Formula; Symmetry; measured; Functional; Result
Ru2GaAl; Fm-3m; -; r2SCAN meta-GGA; "hull distance 7 meV per atom; cohesion energy 5.27 eV atom⁻¹; D(EF) 0.82 per eV per atom; bare Sommerfeld coefficient 7.68 mJ/(mol K²); density 9.28 g/cm^3"
Ba2CaAu4Sn3; P-4m2; -; r2SCAN meta-GGA; "hull distance 53 meV per atom; cohesion energy 3.68 eV atom⁻¹; D(EF) 0.40 per eV per atom; bare Sommerfeld coefficient 9.3 mJ/(mol K²); density 8.93 g/cm^3; ΔHf (incl. SOC) -0.721 eV atom⁻¹"
Mg3Zn2In2; C2/m; -; r2SCAN meta-GGA; "hull distance 98 meV per atom; cohesion energy 1.89 eV atom⁻¹; D(EF) 0.31 per eV per atom; bare Sommerfeld coefficient 5.18 mJ/(mol K²); density 4.93 g/cm^3"
Mn3Ni12Zn; P4/mmm; -; r2SCAN meta-GGA; "hull distance 6 meV per atom; cohesion energy 4.37 eV atom⁻¹; D(EF) 0.48 per eV per atom; bare Sommerfeld coefficient 18.1 mJ/(mol K²); density 8.73 g/cm^3"
CoN2Se2; C2/m; -; r2SCAN+rVV10; "hull distance 89 meV per atom; cohesion energy 4.14 eV atom⁻¹; D(EF) 0.40 per eV per atom; bare Sommerfeld coefficient 4.75 mJ/(mol K²); density 4.28 g/cm^3"
La2AlSn2; Immm; -; r2SCAN meta-GGA; "hull distance 69 meV per atom; cohesion energy 4.31 eV atom⁻¹; D(EF) 0.39 per eV per atom; bare Sommerfeld coefficient 4.65 mJ/(mol K²); density 6.24 g/cm^3; ΔHf (incl. SOC) -0.715 eV atom⁻¹"
Y4BiSb3; Pm-3m; -; r2SCAN+rVV10; "hull distance 3 meV per atom; cohesion energy 4.87 eV atom⁻¹; D(EF) 0.10 per eV per atom; bare Sommerfeld coefficient 1.92 mJ/(mol K²); density 6.44 g/cm^3; ΔHf (incl. SOC) -1.335 eV atom⁻¹"
Sc6InGa; Pm-3; -; r2SCAN meta-GGA; "hull distance 98 meV per atom; cohesion energy 3.97 eV atom⁻¹; D(EF) 0.91 per eV per atom; bare Sommerfeld coefficient 17.12 mJ/(mol K²); density 4.27 g/cm^3"
Sr2MgZn4Sn3; P-4m2; -; r2SCAN meta-GGA; "hull distance 42 meV per atom; cohesion energy 2.50 eV atom⁻¹; D(EF) 0.29 per eV per atom; bare Sommerfeld coefficient 6.8 mJ/(mol K²); density 5.72 g/cm^3; ΔHf (incl. SOC) -0.404 eV atom⁻¹"
EuMoH5; P21/m; -; r2SCAN meta-GGA; "hull distance 0.0 meV per atom; cohesion energy 3.11 eV atom⁻¹; D(EF) 0.30 per eV per atom; bare Sommerfeld coefficient 4.90 mJ/(mol K²); density 6.14 g/cm^3"
Ni6PdPt; P4/mmm; -; r2SCAN meta-GGA; "hull distance 21 meV per atom; cohesion energy 4.74 eV atom⁻¹; D(EF) 1.24 per eV per atom; bare Sommerfeld coefficient 23.44 mJ/(mol K²); density 11.49 g/cm^3; ΔHf (incl. SOC) -0.026 eV atom⁻¹"
VRh2Cu; P4/mmm; -; r2SCAN meta-GGA; "hull distance 36 meV per atom; cohesion energy 5.16 eV atom⁻¹; D(EF) 0.59 per eV per atom; bare Sommerfeld coefficient 5.56 mJ/(mol K²); density 10.17 g/cm^3"
Ca2Pt2Al; Immm; -; r2SCAN meta-GGA; "hull distance 18 meV per atom; cohesion energy 4.89 eV atom⁻¹; D(EF) 0.38 per eV per atom; bare Sommerfeld coefficient 4.50 mJ/(mol K²); density 7.78 g/cm^3; ΔHf (incl. SOC) -1.043 eV atom⁻¹"
Sr4IrIn; C2/c; -; r2SCAN meta-GGA; "hull distance 40 meV per atom; cohesion energy 3.10 eV atom⁻¹; D(EF) 0.41 per eV per atom; bare Sommerfeld coefficient 5.76 mJ/(mol K²); density 5.17 g/cm^3; ΔHf (incl. SOC) -0.302 eV atom⁻¹"
Ta2AuC; R-3m; -; r2SCAN meta-GGA; "hull distance 40 meV per atom; cohesion energy 7.22 eV atom⁻¹; D(EF) 0.48 per eV per atom; bare Sommerfeld coefficient 4.52 mJ/(mol K²); density 16.06 g/cm^3; ΔHf (incl. SOC) -0.499 eV atom⁻¹"
Sr2NiIr3Sn4; P-4m2; -; r2SCAN meta-GGA; "hull distance 30 meV per atom; cohesion energy 4.74 eV atom⁻¹; D(EF) 0.68 per eV per atom; bare Sommerfeld coefficient 16.0 mJ/(mol K²); density 9.65 g/cm^3; ΔHf (incl. SOC) -0.462 eV atom⁻¹"
Cs4K3BaCl8; R-3m; -; r2SCAN+rVV10; "hull distance 68 meV per atom; cohesion energy 3.41 eV atom⁻¹; D(EF) 0.33 per eV per atom; bare Sommerfeld coefficient 12.3 mJ/(mol K²); density 3.10 g/cm^3"
Hf5TaFe4; P4/mmm; -; r2SCAN meta-GGA; "hull distance 84 meV per atom; cohesion energy 5.91 eV atom⁻¹; D(EF) 0.51 per eV per atom; bare Sommerfeld coefficient 12.1 mJ/(mol K²); density 13.14 g/cm^3; ΔHf (incl. SOC) -0.083 eV atom⁻¹"
HfCoB4; Cmmm; -; r2SCAN meta-GGA; "hull distance 24 meV per atom; cohesion energy 6.58 eV atom⁻¹; D(EF) 0.33 per eV per atom; bare Sommerfeld coefficient 4.62 mJ/(mol K²); density 9.06 g/cm^3; ΔHf (incl. SOC) -0.605 eV atom⁻¹"
Sc2Pd2Ge; C2/c; -; r2SCAN meta-GGA; "hull distance 40 meV per atom; cohesion energy 4.93 eV atom⁻¹; D(EF) 0.42 per eV per atom; bare Sommerfeld coefficient 4.95 mJ/(mol K²); density 7.07 g/cm^3"
CeNi5Sn; P63/mmc; density 8.78 g/cm³ (directly measured density); r2SCAN meta-GGA; "hull distance 0.0 meV per atom; cohesion energy 4.70 eV atom⁻¹; D(EF) 0.73 per eV per atom; bare Sommerfeld coefficient 11.97 mJ/(mol K²); density 9.23 g/cm^3; ΔHf (incl. SOC) -0.341 eV atom⁻¹"
MnIr6Ga5; Immm; -; r2SCAN meta-GGA; "hull distance 0.0 meV per atom; cohesion energy 5.49 eV atom⁻¹; D(EF) 0.16 per eV per atom; bare Sommerfeld coefficient 4.6 mJ/(mol K²); density 15.55 g/cm^3; ΔHf (incl. SOC) -0.452 eV atom⁻¹"
Mg5Pd10Si16; F-43m; -; r2SCAN meta-GGA; "hull distance 3 meV per atom; cohesion energy 4.46 eV atom⁻¹; D(EF) 0.20 per eV per atom; bare Sommerfeld coefficient 14.6 mJ/(mol K²); density 5.46 g/cm^3"
Y2Fe2B2C; C2/m; -; r2SCAN meta-GGA; "hull distance 45 meV per atom; cohesion energy 5.75 eV atom⁻¹; D(EF) 0.32 per eV per atom; bare Sommerfeld coefficient 5.32 mJ/(mol K²); density 5.74 g/cm^3"